r2SCAN gives SrMgPt (space group P-62m) an unscreened plasma frequency of 3.72 eV, a root-mean-square Fermi velocity of 6.47 ×10⁵ m/s, a resistivity–mean free path product (ρλ) of 24.4 ×10⁻¹⁶ Ω m², a ħω_p,min of 3.67 eV, a Drude plasma energy (maximum over directions) of 3.74 eV and a ρλ product along the best axis of 23.9 ×10⁻¹⁶ Ω m².

r2SCAN predicts that Mg2Hf3Zn2 (space group Cmmm) has an unscreened plasma frequency of 3.54 eV, a root-mean-square Fermi velocity of 3.81 ×10⁵ m/s, a resistivity–mean free path product (ρλ) of 17.1 ×10⁻¹⁶ Ω m², a ħω_p,min of 2.69 eV, a Drude plasma energy (maximum over directions) of 3.93 eV and a ρλ product along the best axis of 13.2 ×10⁻¹⁶ Ω m².

r2SCAN gives La₁₀Sn₃Te₃ (space group P-62m) an unscreened plasma frequency of 2.04 eV, a root-mean-square Fermi velocity of 3.02 ×10⁵ m/s, a resistivity–mean free path product (ρλ) of 41.4 ×10⁻¹⁶ Ω m², a ħω_p,min of 1.63 eV, a Drude plasma energy (maximum over directions) of 2.68 eV and a ρλ product along the best axis of 28.6 ×10⁻¹⁶ Ω m².

r²SCAN+rVV10 gives AuNa₂Sb₂ (space group C2/m) an unscreened plasma frequency of 3.09 eV, a root-mean-square Fermi velocity of 5.66 ×10⁵ m/s, a resistivity–mean free path product (ρλ) of 30.1 ×10⁻¹⁶ Ω m², a ħω_p,min of 2.29 eV, a Drude plasma energy (maximum over directions) of 3.70 eV and a ρλ product along the best axis of 21.6 ×10⁻¹⁶ Ω m².

r2SCAN gives Sc6RuIr5 (space group Cmmm) an unscreened plasma frequency of 4.71 eV, a root-mean-square Fermi velocity of 8.20 ×10⁵ m/s, a resistivity–mean free path product (ρλ) of 19.0 ×10⁻¹⁶ Ω m², a ħω_p,min of 4.67 eV, a Drude plasma energy (maximum over directions) of 4.75 eV and a ρλ product along the best axis of 18.4 ×10⁻¹⁶ Ω m².

r2SCAN predicts that TiW (space group Cmmm) has an unscreened plasma frequency of 5.12 eV, a root-mean-square Fermi velocity of 3.83 ×10⁵ m/s, a resistivity–mean free path product (ρλ) of 7.74 ×10⁻¹⁶ Ω m², a ħω_p,min of 3.79 eV, a Drude plasma energy (maximum over directions) of 5.74 eV and a ρλ product along the best axis of 6.23 ×10⁻¹⁶ Ω m².

r2SCAN gives IrNiSn₂ (space group Pmma) an unscreened plasma frequency of 5.53 eV, a root-mean-square Fermi velocity of 6.72 ×10⁵ m/s, a resistivity–mean free path product (ρλ) of 11.5 ×10⁻¹⁶ Ω m², a ħω_p,min of 4.82 eV, a Drude plasma energy (maximum over directions) of 6.21 eV and a ρλ product along the best axis of 9.59 ×10⁻¹⁶ Ω m².

r2SCAN predicts that NaO₆PdRa₃ (space group R-3c) has an unscreened plasma frequency of 0.86 eV, a root-mean-square Fermi velocity of 0.94 ×10⁵ m/s, a resistivity–mean free path product (ρλ) of 67.9 ×10⁻¹⁶ Ω m², a ħω_p,min of 0.83 eV, a Drude plasma energy (maximum over directions) of 0.88 eV and a ρλ product along the best axis of 62.9 ×10⁻¹⁶ Ω m².